Computed values

[PET-OMat-S (machine-learned potential)] Mo5B2As (space group I4/mcm): unit-cell volume = 414.1 Å³, number of formula units Z = 4
[GGA-PBEsol] MoO3 (space group P4/nmm): unit-cell volume (8 atoms) = 111.9 Å³, volume per atom = 13.99 Å³
[r2SCAN meta-GGA] Rb4NaH5 (space group R-3m): unit-cell volume (hexagonal axes) = 723.2 Å³, number of formula units Z = 3, volume per atom = 24.11 Å³
[AM05] SnAu2InSb2 (space group P-4m2): unit-cell volume = 150.2 Å³, number of formula units Z = 1
[r2SCAN+rVV10] YNbO3 (space group Pca2_1): unit-cell volume (20 atoms) = 253.4 Å³
[PET-OMat-S (machine-learned potential)] Mn4Pd (space group I4/mmm) (remark: not the ground state): unit-cell volume = 119.5 Å³, number of atoms in the cell = 10
[rev-vdW-DF2] ZrSn3Te4S4 (space group P2/m): unit-cell volume = 335.2 Å³, number of formula units Z = 1
[HSE06 hybrid DFT] NbAgAu (space group P6_3/mmc): unit-cell volume = 102.5 Å³, number of formula units Z = 2
[r2SCAN+rVV10] Cu2CdGeTeSe3 (space group Cm): unit-cell volume (16 atoms) = 385.0 Å³
[MACE-MPA-0+D3(BJ) (machine-learned potential)] Sr2HfSnO6 (space group P4/m): unit-cell volume = 135.6 Å³, number of formula units Z = 1, volume per atom = 13.56 Å³
[HSE06 hybrid DFT] Mo2PtRh (space group I4/mmm): unit-cell volume (Z = 2) = 116.5 Å³
[rMS-RPBEl] YReNi4 (space group F-43m): unit-cell volume = 323.8 Å³, number of formula units Z = 4
[r2SCAN+rVV10] In7Te8Cl5 (space group P321): unit-cell volume = 779.8 Å³, number of atoms in the cell = 20
[vdW-DF-cx] Pt2B (space group P-3m1): unit-cell volume (Z = 1) = 39.18 Å³
[HISS+SOC] MgTa2Ti (space group P4/mmm): unit-cell volume (4 atoms) = 73.80 Å³
[r2SCAN meta-GGA] Sr(OH)Br (space group C2/m): unit-cell volume = 332.3 Å³, number of formula units Z = 4
[GGA-PBE] Sn2GeSiO8 (space group Cmm2): unit-cell volume (24 atoms) = 255.5 Å³, volume per atom = 10.64 Å³
[vdW-DF2] KEuSiS4 (space group P2_1): unit-cell volume (Z = 2) = 381.5 Å³, volume per atom = 27.25 Å³
[r2SCAN meta-GGA] CdSeO3 (space group Pnma): unit-cell volume (Z = 4) = 272.4 Å³
[r2SCAN meta-GGA] Mg4ZnAl (space group I422): unit-cell volume = 242.9 Å³, number of atoms in the cell = 12
[r2SCAN+rVV10] Pd2BrCl3 (space group P1): unit-cell volume = 143.7 Å³, number of formula units Z = 1, volume per atom = 23.95 Å³
[GGA-PBEsol] Nb5Pd4As4 (space group I4/m): unit-cell volume (26 atoms) = 410.9 Å³, volume per atom = 15.80 Å³
[r2SCAN-L] SrCaPt6Ga4 (space group P6/mmm): unit-cell volume = 221.2 Å³, number of atoms in the cell = 12
[PET-MAD-S 1.6 (machine-learned potential)] beta-NaFeO2-type ZnGeN2: unit-cell volume (16 atoms) = 181.6 Å³